DFT (r2SCAN) run on tetragonal intermetallic Ti3Mn2Pd (P4/mmm, no. 123) finished: unscreened Drude ħω_p = 3.10 eV, minimum unscreened ħω_p over polarizations = 2.59 eV, lowest plasmon energy = 10.37 eV, α_s (opaque sample) = 41 %, luminous transmittance T_lum for a 10 nm thin film = 13 %, energy width ΔE of the hyperbolic window = 0.00 eV
r²SCAN + spin-orbit coupling run on monoclinic intermetallic Co2Rh2Pt (C2/m, no. 12) finished: magnetic anisotropy energy density = 6.28 MJ/m³, magnetocrystalline energy = 1.3 meV per magnetic atom, anisotropy field B_a = 15 T, magnetic hardness parameter = 2.60, theoretical maximum energy product = 232 kJ/m³, magnetization due to electron spin = 1.08 T
DFT (r2SCAN) run on Mg2BN2Cl (Pbca) finished: N rms displacement from equilibrium along a, ⟨u_a²⟩^(1/2), at 298 K = 0.094 angstrom, u_rms(N) along b at 298 K = 0.085 angstrom, root-mean-square displacement of nitrogen along the c axis at 298 K = 0.087 angstrom, Cl rms displacement from equilibrium along a, ⟨u_a²⟩^(1/2), at 298 K = 0.121 angstrom, u_rms(Cl) along b at 298 K = 0.110 angstrom, root-mean-square displacement of chlorine along the c axis at 298 K = 0.110 angstrom
DFT (r2SCAN) run on cubic magnesium titanium nitride (MgTiN2) (Fd-3m, no. 227) finished: bulk modulus K = 219 GPa
DFT (PBEsol) run on orthorhombic Fe2SbO (Imma, no. 74) finished: net spin moment = 0.00 μB/atom
r²SCAN+rVV10 run on Sr2CaSe3 (P-3m1) finished: band gap pressure coefficient = -45.2 meV/GPa, computed hydrostatic deformation potential of the gap (dE_g/dlnV) = 2.21 eV, computed hydrostatic deformation potential of the lowest direct gap (dE/d ln V) = 1.70 eV, bulk modulus −V(∂P/∂V) = 48.9 GPa
r²SCAN+rVV10 run on monoclinic gadolinium manganese iodide (Gd3MnI3) (P21/m, no. 11) finished: average Gd Bader charge = 1.22 e, average Mn Bader charge = -1.44 e, average I Bader charge = -0.74 e
DFT (r2SCAN) run on La6CoIrPt2 (R3) finished: CIELAB lightness L* = 77, CIELAB red-green coordinate a* = -2, colour coordinate b* = 11, chroma in the CIE L*a*b* colour space = 11
DFT (r2SCAN) run on crystalline Rh gate on a-HfO2 (remark: a learned potential made the glass) finished: metal work function after separation from the dielectric = 5.107 eV, work per unit area to separate the interface without relaxation = 1.434 J m⁻²
DFT (PBEsol) run on tetragonal CeTaSbO (P4/nmm, no. 129) (remark: without LO-TO splitting) finished: highest phonon wavenumber at q = 0 (without LO–TO splitting) = 407 cm-1
r²SCAN+rVV10 with HSE06 band edges run on orthorhombic potassium sodium telluride (KNaTe) (Pnma, no. 62), sodium self-interstitial finished: (0/1+) charge transition level above the VBM = 2.84 eV, (0/1+) charge transition level below the CBM = 0.06 eV
hybrid DFT (HSE06) run on trigonal lanthanum titanium tantalum oxide (LaTiTaO6) (P-31c, no. 163), biaxially strained by +1% in the (0001) plane finished: computed E_gap = 5.22 eV
DFT (r2SCAN) run on cubic intermetallic HfPdAuZn (F-43m, no. 216) finished: imaginary dielectric function ε_2 (interband only) at 0.5 eV = 87, imaginary dielectric function ε_2 (interband only) at 0.75 eV = 69, imaginary dielectric function ε_2 (interband only) at 1 eV = 31, imaginary dielectric function ε_2 (interband only) at 1.25 eV = 17, imaginary dielectric function ε_2 (interband only) at 1.5 eV = 11, imaginary dielectric function ε_2 (interband only) at 2 eV = 5.3
PBEsol+SOC run on tetragonal intermetallic Sc4IrCo3 (P4/mmm, no. 123) (remark: doubtful: the average over energy may be far from the value at the Fermi level itself, and can even change the other way) finished: density of states within about 0.2 eV of the Fermi energy = 0.431 states/eV per atom
DFT (r2SCAN) run on Zr6CoGa2 (P-62m), neutral Ga vacancy, Ga-rich finished: formation energy of the unrelaxed defect = 3.41 eV, change in total magnetization = -3.3 μ_B
DD-r²SCANH with spin-orbit coupling run on triclinic HgTeO3 (P-1, no. 2) finished: computed E_gap = 4.19 eV